Calculated properties

When Mg3HgTe4 in P-43m is calculated with derived from AMSET without the carriers' screening of phonons (r²SCAN's bands fitted to HSE06's, with spin-orbit coupling), and from the phonons' Boltzmann equation (r²SCAN+rVV10), the ZT_max (n-type, T = 600 K, κph scaled from 300 K) is 0.271.

We ran derived from AMSET without the carriers' screening of phonons (r²SCAN's bands fitted to HSE06's, with spin-orbit coupling), and from the phonons' Boltzmann equation (r²SCAN+rVV10) on In5As3Se3 in Pmm2, #25 and found that its ZT_max (n-type, T = 600 K, κph scaled from 300 K) is 0.19.